{"formula": "γ-CuTi-type TiAg", "case": "(001) in-plane biaxial strain of -1.5%", "xc": "DFT (PBEsol)", "average DOS within approximately ±0.2 eV of the Fermi level [states/eV per atom]": 0.529, "isotropically averaged Drude plasma energy [eV]": 4.375, "Drude ħω_p (ab-plane component) [eV]": 4.721, "Drude plasma energy ħω_p along the c axis [eV]": 3.584, "orientation-averaged ρλ product [10⁻¹⁶ Ω m²]": 16.17, "in-plane ρλ product [10⁻¹⁶ Ω m²]": 15.85}
{"formula": "AgCo2Ge", "sg": "Fm-3m", "case": "constrained to the LiCo2Ge lattice", "xc": "SCAN", "average DOS within approximately ±0.2 eV of the Fermi level [states/eV per atom]": 0.800, "avg. Fermi velocity v_F [10⁵ m/s]": 4.004, "electron spin polarization in an energy window around E_F [%]": -49.96, "maximum atom-resolved spin moment [μ_B]": 0.873}
{"formula": "β-LiAl", "case": "[111] axis strained uniaxially by +3%", "xc": "PBE+D4", "average DOS within approximately ±0.2 eV of the Fermi level [states/eV per atom]": 0.176, "avg. Fermi velocity v_F [10⁵ m/s]": 5.777, "E(ε) − E(0) [meV atom⁻¹]": 4.833, "uniaxial normal stress (compression negative) [GPa]": 3.400}
{"formula": "AlFe(110) surface", "sg": "Pm-3m", "case": "10.1 Å slab", "xc": "DFT (PBE)", "average DOS within approximately ±0.2 eV of the Fermi level [states/eV per atom]": 0.992, "electron spin polarization in an energy window around E_F [%]": -56.03, "maximum atom-resolved spin moment [μ_B]": 1.925}
{"formula": "NbMo5Pt2", "sg": "P-4m2", "xc": "DFT (PBEsol)", "average DOS within approximately ±0.2 eV of the Fermi level [states/eV per atom]": 1.081, "polycrystalline shear modulus in the Voigt-Reuss-Hill approximation [GPa]": 95.78, "Young's modulus E in the Hill approximation [GPa]": 257.5, "c11 [GPa]": 511.6, "c12 [GPa]": 165.3, "c13 [GPa]": 160.4}
{"formula": "Cu", "sg": "Fm-3m", "case": "+2.25% biaxial strain in (001), no Poisson relaxation", "xc": "r2SCAN meta-GGA", "average DOS within approximately ±0.2 eV of the Fermi level [states/eV per atom]": 0.292, "avg. Fermi velocity v_F [10⁵ m/s]": 11.29, "isotropically averaged Drude plasma energy [eV]": 9.097, "Drude ħω_p (ab-plane component) [eV]": 9.107, "Drude plasma energy ħω_p along the c axis [eV]": 9.077, "orientation-averaged ρλ product [10⁻¹⁶ Ω m²]": 6.773, "observed": "unstrained Cu (Fm-3m): plasma energy = 9 eV (approximate, Drude plasma energy)"}
{"formula": "ZrMoCN", "sg": "R3m", "xc": "PW91", "average DOS within approximately ±0.2 eV of the Fermi level [states/eV per atom]": 0.387, "avg. Fermi velocity v_F [10⁵ m/s]": 4.799}
{"formula": "CaRh2P2", "sg": "I4/mmm", "xc": "DFT (PBE)", "average DOS within approximately ±0.2 eV of the Fermi level [states/eV per atom]": 0.608}
{"formula": "OsO2", "sg": "P42/mnm", "case": "-4.5% biaxial strain in the (110) plane, other dimensions held", "xc": "DFT (PBEsol)", "average DOS within approximately ±0.2 eV of the Fermi level [states/eV per atom]": 0.502, "isotropically averaged Drude plasma energy [eV]": 3.904, "orientation-averaged ρλ product [10⁻¹⁶ Ω m²]": 11.94, "E(ε) − E(0) [meV atom⁻¹]": 132.5, "mean biaxial stress (tension positive) [GPa]": -50.28}
{"formula": "BeSnS2", "sg": "P3m1", "case": "constrained to the BeZnS2 lattice", "xc": "DFT (PBEsol)", "average DOS within approximately ±0.2 eV of the Fermi level [states/eV per atom]": 0.301}
{"formula": "ordered Si1.5Ge0.5C", "sg": "I-4m2", "case": "[110] axis strained uniaxially by +1.6%", "xc": "r2SCAN meta-GGA", "average DOS within approximately ±0.2 eV of the Fermi level [states/eV per atom]": 0.190}
{"formula": "V2CN", "sg": "P-6m2", "xc": "vdW-DF2", "average DOS within approximately ±0.2 eV of the Fermi level [states/eV per atom]": 0.654, "avg. Fermi velocity v_F [10⁵ m/s]": 3.540}
{"formula": "Lu", "sg": "P63/mmc", "xc": "DFT (PBE)", "average DOS within approximately ±0.2 eV of the Fermi level [states/eV per atom]": 1.732, "avg. Fermi velocity v_F [10⁵ m/s]": 2.895}
{"formula": "CsCl-type LaZn", "sg": "Pm-3m", "xc": "r2SCAN meta-GGA", "average DOS within approximately ±0.2 eV of the Fermi level [states/eV per atom]": 1.004, "avg. Fermi velocity v_F [10⁵ m/s]": 4.145, "isotropically averaged Drude plasma energy [eV]": 4.733, "orientation-averaged ρλ product [10⁻¹⁶ Ω m²]": 12.20}
{"formula": "CaRu2Ge2", "sg": "I4/mmm", "xc": "TPSS", "average DOS within approximately ±0.2 eV of the Fermi level [states/eV per atom]": 0.474}
{"formula": "Ta2TiCN2", "sg": "P-6m2", "xc": "r2SCAN meta-GGA", "average DOS within approximately ±0.2 eV of the Fermi level [states/eV per atom]": 0.689, "isotropically averaged Drude plasma energy [eV]": 4.433, "Drude ħω_p (ab-plane component) [eV]": 4.869, "Drude plasma energy ħω_p along the c axis [eV]": 3.398, "orientation-averaged ρλ product [10⁻¹⁶ Ω m²]": 8.922, "in-plane ρλ product [10⁻¹⁶ Ω m²]": 7.554}
{"formula": "CsBi2", "sg": "Fd-3m", "xc": "SCAN", "remark": "doubtful", "average DOS within approximately ±0.2 eV of the Fermi level [states/eV per atom]": 0.311}
{"formula": "NbMo2Al", "sg": "P4/mmm", "xc": "DFT (PBEsol)", "average DOS within approximately ±0.2 eV of the Fermi level [states/eV per atom]": 0.849, "avg. Fermi velocity v_F [10⁵ m/s]": 3.614, "polycrystalline shear modulus in the Voigt-Reuss-Hill approximation [GPa]": 78.29, "Young's modulus E in the Hill approximation [GPa]": 208.2, "c11 [GPa]": 278.8, "c12 [GPa]": 158.4}
{"formula": "LiIrAl2", "sg": "Fm-3m", "case": "on the lattice of LiIrGa2", "xc": "LAK", "average DOS within approximately ±0.2 eV of the Fermi level [states/eV per atom]": 0.372, "avg. Fermi velocity v_F [10⁵ m/s]": 8.149}
{"formula": "CdAu5", "sg": "F-43m", "xc": "DFT (PBEsol)", "average DOS within approximately ±0.2 eV of the Fermi level [states/eV per atom]": 0.252, "polycrystalline shear modulus in the Voigt-Reuss-Hill approximation [GPa]": 24.12, "Young's modulus E in the Hill approximation [GPa]": 68.34, "c11 [GPa]": 153.4, "c12 [GPa]": 128.1, "c44 [GPa]": 37.12}
{"formula": "3R-CaGe2", "xc": "DFT (PBEsol)", "average DOS within approximately ±0.2 eV of the Fermi level [states/eV per atom]": 0.196, "avg. Fermi velocity v_F [10⁵ m/s]": 4.528, "polycrystalline shear modulus in the Voigt-Reuss-Hill approximation [GPa]": 41.07, "Young's modulus E in the Hill approximation [GPa]": 98.72, "c11 [GPa]": 109.2, "c12 [GPa]": 29.47}
{"formula": "Hf2VCN2", "sg": "P3m1", "xc": "r2SCAN meta-GGA", "average DOS within approximately ±0.2 eV of the Fermi level [states/eV per atom]": 0.364, "isotropically averaged Drude plasma energy [eV]": 4.107, "Drude ħω_p (ab-plane component) [eV]": 4.697, "Drude plasma energy ħω_p along the c axis [eV]": 2.546, "orientation-averaged ρλ product [10⁻¹⁶ Ω m²]": 13.19, "in-plane ρλ product [10⁻¹⁶ Ω m²]": 10.11}
{"formula": "VGeSi", "sg": "P4/nmm", "xc": "r2SCAN meta-GGA", "average DOS within approximately ±0.2 eV of the Fermi level [states/eV per atom]": 0.396, "polycrystalline shear modulus in the Voigt-Reuss-Hill approximation [GPa]": 121.1, "Young's modulus E in the Hill approximation [GPa]": 290.3, "c11 [GPa]": 239.0, "c12 [GPa]": 153.7, "c13 [GPa]": 81.45}
{"formula": "AlVC2", "sg": "R-3m", "xc": "r2SCAN meta-GGA", "average DOS within approximately ±0.2 eV of the Fermi level [states/eV per atom]": 0.216, "avg. Fermi velocity v_F [10⁵ m/s]": 5.673, "isotropically averaged Drude plasma energy [eV]": 4.591, "Drude ħω_p (ab-plane component) [eV]": 4.833, "Drude plasma energy ħω_p along the c axis [eV]": 4.064, "orientation-averaged ρλ product [10⁻¹⁶ Ω m²]": 14.17}